TiRh2CoO6 [R3, rhombohedral] by r²SCAN+U and HSE06 -> elastic constant (C11) 325 GPa, elastic constant (C12) 174 GPa, elastic constant (C13) 186 GPa, elastic constant (C33) 276 GPa, elastic constant (C44) 97.6 GPa, elastic constant (C14) -17.4 GPa
Zr2Mg2Sc [I4/mmm, tetragonal] by DFT (r2SCAN) -> elastic constant (C11) 104 GPa, elastic constant (C12) 39.0 GPa, elastic constant (C13) 49.8 GPa, elastic constant (C33) 86.8 GPa, elastic constant (C44) 55.1 GPa, elastic constant (C66) 24.2 GPa
Ti3Ni2Rh2As4 [Pm] by DFT (r2SCAN) -> elastic constant (C11) 217 GPa, elastic constant (C12) 115 GPa, elastic constant (C13) 113 GPa, elastic constant (C22) 224 GPa, elastic constant (C23) 135 GPa, elastic constant (C33) 264 GPa
Au4Ba3P2 [C2/m, monoclinic] by r²SCAN+rVV10 -> elastic constant (C44) 30.8 GPa, elastic constant (C55) 34.2 GPa, elastic constant (C66) 29.1 GPa, elastic constant (C15) -7.6 GPa, elastic constant (C25) -7.3 GPa, elastic constant (C35) -9.5 GPa
C18H26N4O12Zn [P-1, triclinic] by r²SCAN+rVV10 -> elastic constant (C44) 11.9 GPa, elastic constant (C55) 14.0 GPa, elastic constant (C66) 11.0 GPa, elastic constant (C14) 7.3 GPa, elastic constant (C15) -6.6 GPa, elastic constant (C16) -9.3 GPa
Mn2Y2B2C [C2/m, monoclinic] by DFT (r2SCAN) -> elastic constant (C46) 15.3 GPa
AlNiLa [C2/m, monoclinic] by DFT (r2SCAN) -> elastic constant (C44) 50.5 GPa, elastic constant (C55) 23.5 GPa, elastic constant (C66) 53.3 GPa, elastic constant (C15) 12.3 GPa, elastic constant (C25) 8.9 GPa, elastic constant (C35) -26.9 GPa
La3IrPd2Sn3 [P-62m] by DFT (r2SCAN) -> elastic constant (C11) 146 GPa, elastic constant (C12) 55.8 GPa, elastic constant (C13) 74.9 GPa, elastic constant (C33) 162 GPa, elastic constant (C44) 47.6 GPa
NbTiAs2 [P-3m1, trigonal] by DFT (r2SCAN) -> elastic constant (C11) 185 GPa, elastic constant (C12) 82.7 GPa, elastic constant (C13) 123 GPa, elastic constant (C33) 221 GPa, elastic constant (C44) 144 GPa, elastic constant (C14) 6.8 GPa
PdMnO4 [P21/c, monoclinic] by r²SCAN+U -> elastic constant (C44) 142 GPa, elastic constant (C55) 112 GPa, elastic constant (C66) 182 GPa, elastic constant (C15) 35.9 GPa, elastic constant (C25) -29.3 GPa, elastic constant (C35) 15.6 GPa
Y2Ru2Ge [C2/c] by DFT (r2SCAN) -> elastic constant (C44) 38.0 GPa, elastic constant (C55) 45.0 GPa, elastic constant (C66) 51.1 GPa, elastic constant (C15) -28.8 GPa, elastic constant (C25) 8.7 GPa, elastic constant (C35) -5.4 GPa
CsPr(CO3)2 [P-1] by DFT (r2SCAN) -> elastic constant (C44) 24.4 GPa, elastic constant (C55) 28.9 GPa, elastic constant (C66) 16.7 GPa, elastic constant (C14) -7.6 GPa, elastic constant (C15) 3.7 GPa, elastic constant (C16) 0.7 GPa